Simulation summary

r²SCAN and r²SCAN+rVV10 run on AlInSe3 in Cmc2_1 finished: static dielectric constant = 11